Calculated properties

- Ag2ZnSiO4 [Pc]: TASK calculated Eg,dir^TASK − Eg,fund^TASK 0.11 eV
- orthorhombic CaHo2N4Zr [Fmm2, orthorhombic]: TASK (remark: 4f levels left out) calculated Eg,dir^TASK − Eg,fund^TASK 0.00 eV
- Al2GeO5 [Pnnm]: TASK calculated Eg,dir^TASK − Eg,fund^TASK 0.00 eV
- hexagonal ordered Ga0.5Al0.5Ge0.5Si0.5As [P63mc, hexagonal]: TASK calculated Eg,dir^TASK − Eg,fund^TASK 0.12 eV
- rhombohedral FOY [R-3m, rhombohedral]: TASK calculated Eg,dir^TASK − Eg,fund^TASK 0.00 eV
- rhombohedral Co5Fe3Li3Si8Ta5V3 [R3m, rhombohedral]: TASK calculated Eg,dir^TASK − Eg,fund^TASK 0.00 eV
- monoclinic BCuSSe [Cc, monoclinic]: TASK calculated Eg,dir^TASK − Eg,fund^TASK 0.00 eV